First-principles data

Calculations on BC8 elemental silicon with PET-MAD-S 1.6 (machine-learned potential) yield a volume of the unit cell (16 atoms) of 293.7 Å³ and a volume per atom of 18.36 Å³.

Calculations on BaBiO4B (Pnma) with HSE06 yield a volume of the unit cell (Z = 4) of 438.8 Å³ and a volume per atom of 15.67 Å³.

With r2SCAN, we obtain for Ba2AgNaO4 (P4/mmm) a volume of the unit cell of 133.9 Å³, a number of atoms in the cell of 8 and a volume per atom of 16.74 Å³.

Calculations on ordered Pt2Ge0.75Si0.25 (Pmm2) with MACE-MPA-0 (machine-learned potential) (remark: doubtful: it relaxed to a cell whose proportions differ from the given one's by over 8%) yield a volume of the unit cell (12 atoms) of 186.1 Å³.

With r2SCAN, we obtain for TaHgS2 (P63/mmc) a volume of the unit cell (Z = 2) of 180.6 Å³.

With r2SCAN, we obtain for NpLu6O12 (R-3) a volume of the unit cell (hexagonal axes) of 755.8 Å³, a number of atoms in the cell of 57 and a volume per atom of 13.26 Å³.

Calculations on Al3In3NP5 (P3m1) with r2SCAN yield a volume of the unit cell (12 atoms) of 255.8 Å³.

With r2SCAN, we obtain for RuCrP (P-62m) a volume of the unit cell of 119.2 Å³ and a number of formula units Z of 3.

With r2SCAN+U, we obtain for SrMn3O4 (R-3m) a volume of the unit cell (hexagonal axes) of 295.0 Å³ and a number of formula units Z of 3.

Calculations on Sr2BiTaO6 (P21/c) with r2SCAN yield a volume of the unit cell (20 atoms) of 298.4 Å³ and a volume per atom of 14.92 Å³.

Calculations on OsAg2Cl6 (R-3) with r2SCAN+rVV10 yield a volume of the unit cell (hexagonal axes, Z = 3) of 596.2 Å³ and a volume per atom of 22.08 Å³.

With vdW-DF-C09, we obtain for Pd7Ir (Fm-3m) a volume of the unit cell of 461.8 Å³, a number of formula units Z of 4 and a volume per atom of 14.43 Å³.

Calculations on zinc-blende germanium carbide with PET-OMAD-S+D3(BJ) (machine-learned potential) yield a volume of the unit cell of 93.39 Å³, a number of atoms in the cell of 8 and a volume per atom of 11.67 Å³.

Calculations on Y2KF7 (Cmmm) with PBEsol yield a volume of the unit cell (Z = 2) of 336.0 Å³.

With r2SCAN+rVV10, we obtain for VAlO3 (R-3) a volume of the unit cell (hexagonal axes) of 275.1 Å³, a number of formula units Z of 6 and a volume per atom of 9.170 Å³.

With r2SCAN, we obtain for AgKFr2F6 (Fm-3m) a volume of the unit cell (40 atoms) of 803.2 Å³.